At the TM level, substitutional molybdenum on the niobium site (Mo(Nb)) in In1 Nb3 [Pm-3n, #223] (1 out of 24) (remark: doubtful: it includes the strain energy of another functional's geometry) shows a substitutional energy of 0.20 eV.
At the r2SCAN+rVV10 level, the (110) surface of LiBiTe2 [I41/amd] shows a surface energy per unit area of 0.37 J/m2.
At the r²SCAN level, Dy3 La1 S6 [P21/m, #11] shows an E_f of -2.46 eV/atom.
According to r²SCAN, Ba1 Mg3 Pt1 [Pm-3m, #221] has a K0 of 45 GPa.
According to r²SCAN, PdSi [P4/nmm] has a volume-normalized absorption cross section of a small nanosphere in water (400–700 nm) of 11 μm²/μm³ and a volume-normalized absorption cross section of a small nanosphere in water (700–1350 nm) of 6.5 μm²/μm³.
According to r2SCAN+U, Cu3 Ge5 K2 O14 [P-1, #2] has a Ge 4p orbital occupancy per atom of 1.0, an occupied Ge 4p band centre relative to the VBM of -5.08 eV, an O 2p orbital occupancy per atom of 5.1 and an occupied O 2p band centre relative to the VBM of -3.30 eV.
According to rVV10, S3 Se2 Te1 Ti3 [R3, #146] has a mean atomic volume of 22.2 Å³/atom.
According to PBEsol, PdPtNi6 [P-6m2] (spins alternating (0001) planes) has a mean atomic volume of 11.5 Å³/atom.
According to r²SCAN, Cu1 Pt1 Sc1 Sn1 [F-43m, #216] has an average QTAIM charge of Sc of 1.59 e, an average QTAIM charge of Pt of -1.58 e, an average QTAIM charge of Cu of -0.25 e and an average QTAIM charge of Sn of 0.24 e.
At the r²SCAN level, Cu1 Pt1 Ta2 [Pmm2, #25] shows a CIE L* of 76, a CIELAB a* (+ red, − green) of 2, a CIE b* of -2 and a CIE 1976 a,b chroma of 3.
According to HSE06, Ir4 Ni5 [I4/mmm, #139] has a density of states N(E) averaged over approximately EF ± 0.4 eV of 0.869 states/eV per atom.
At the HSE06 level, Hf3 Te4 [R-3m, #166] shows a computed bandgap energy of 0.00 eV.
According to r²SCAN, HfZr2Ni4Bi2Sb2 [I-42m] has an energy above the convex hull of 14 meV per atom, a cohesive energy of 4.74 eV/atom, a density of 9.21 g cm⁻³ and a formation energy with SOC of -0.529 eV/atom.
According to r2SCAN+rVV10, P21/c Ca3WO6(010) on Fm-3m KF(100) has a work per unit area to separate the interface into two free surfaces of 0.614 J/m2, a shortest film–substrate distance of 2.25 angstrom and an interface dipole of 2.14 eV.
At the r²SCAN level, Ru1 Sn1 Zr1 [P-62m, #189] shows a Zr 4d orbital occupancy per atom of 3.0, a Zr 4d-band center vs. EF (occupied states) of -2.33 eV, a Ru 4d orbital occupancy per atom of 7.5, a Ru 4d-band center vs. EF (occupied states) of -2.26 eV, a Sn 5s orbital occupancy per atom of 1.3 and a Sn 5s-band center vs. EF (occupied states) of -8.31 eV.
According to r2SCAN+U+rVV10 shifted to the HSE06 gap, Br5 Ni1 Rb2 [I4mm, #107] has a refractive index n (λ → ∞) of 2.81, an electronic dielectric constant of 7.91, a n at 589 nm of 1.22, a long-wavelength Δn of 0.956, a double refraction for 589 nm light of 0.592 and a photon energy at which the direct absorption coefficient reaches 1 μm⁻¹ of 0.76 eV.
According to r2SCAN+rVV10, Ba2 Hf1 S2 Se2 [I4/mmm, #139] has a minimum hafnium–sulfur bond distance d_min of 2.47 angstrom, a minimum hafnium–selenium bond distance d_min of 2.69 angstrom and a minimum barium–selenium bond distance d_min of 3.22 angstrom.
According to r²SCAN, Ti2NiRuSb2 [I-42d] has an εs of 29.3.
At the HSE06 + spin-orbit coupling level, holes in Ca3Ga2As4 [Pnnm] shows a peak thermoelectric power factor per relaxation time at room temperature for a thermopower magnitude of 100 μV/K or more of 2.2 ×10¹⁰ W/(m K² s), a peak thermoelectric power factor per relaxation time at 600 K for a thermopower magnitude of 100 μV/K or more of 8.4 ×10¹⁰ W/(m K² s) and a peak thermoelectric power factor per relaxation time at 900 K for a thermopower magnitude of 100 μV/K or more of 19 ×10¹⁰ W/(m K² s).
At the r2SCAN+rVV10 level, Na1 Sb2 [C2/m, #12] shows a computed bandgap energy of 0.15 eV.
At the r2SCAN+rVV10 level, Te2Se [P-3m1] shows a shortest Te–Te bond length of 3.05 angstrom and a minimum tellurium–selenium bond distance d_min of 3.06 angstrom.
According to r2SCAN+rVV10, Ca1 Cs1 I6 Y1 [P-31c, #163] has an EFG tensor eigenvalue Vzz for Cs of -1.38 ×10²¹ V/m², a Cs quadrupolar asymmetry parameter ηQ of 0.00, an abs(CQ) for Cs of 0.115 MHz, a highest Cs NQR frequency of 0.025 MHz, an EFG tensor eigenvalue Vzz for Ca of -0.166 ×10²¹ V/m² and a Ca quadrupolar asymmetry parameter ηQ of 0.00.
According to r²SCAN, Ba4 N4 V1 [P-1, #2] has an n-type DOS effective mass of 1.3 m_0, a Nc at room temperature of 3.7e+19 per cm³, an energy separation between the two lowest conduction bands of 0.12 eV, a valence-band hole effective mass of 1.0 m_0, a hole density-of-states effective mass of 2.1 m_0 and an effective density of states in the valence band at room temperature of 7.7e+19 per cm³.
According to r2SCAN+U, F5 O7 V6 [P1, #1] has an elastic constant C24 of -25.0 GPa, an elastic constant C25 of -15.0 GPa, an elastic constant C26 of -23.4 GPa, an elastic constant C34 of -20.1 GPa, an elastic constant C35 of -10.6 GPa and an elastic constant C36 of -14.2 GPa.
At the r²SCAN level, Al2 Mg1 Ni3 [P4/mmm, #123] shows an E_f of -0.51 eV/atom.
At the r2SCAN with HSE06 band edges level, Er on Cu's site in Cu3PSe2S2 [Pmn21] (site 2a at 0 0.17 0, in the growth that favours it most) (remark: further charges may be stable) shows a midgap formation energy of 2.87 eV.
According to r²SCAN, the (001) face of Be1 Pt4 S5 [I-4m2, #119] has a surface energy per unit area of 1.17 J/m2.
At the r²SCAN level, the (11-24) face of Ba1 Mn1 O6 Te1 [P-31c, #163] shows a surface energy per unit area of 0.93 J/m2.
According to r²SCAN, Mo2 Ni3 Pt3 [Immm, #71] has a DOS at the Fermi level of 0.80 per eV per atom.
According to r2SCAN+rVV10, Ge1 Te4 Y4 [C2/m, #12] (T = 300 K) has a wavenumber below which vibrational modes carry 50% of the heat current of 43 cm^-1 and a wavenumber below which vibrational modes carry 90% of the heat current of 107 cm^-1.
According to SevenNet-l3i5 (machine-learned potential), Co6 Pt5 Ti1 [Cmmm, #65] has a mean atomic volume of 13.4 Å³/atom.
At the HSE06 + spin-orbit coupling level, electron carriers in Al2 As4 Ca1 Sr2 [C2/m, #12] shows a thermoelectric power at 600 K and a carrier density of 1e+18 cm⁻³ of -496 uV/K, a thermoelectric power at 600 K and a carrier density of 1e+19 cm⁻³ of -302 uV/K, a thermoelectric power at 600 K and a carrier density of 1e+20 cm⁻³ of -137 uV/K and a thermoelectric power at 600 K and a carrier density of 1e+21 cm⁻³ of -47 uV/K.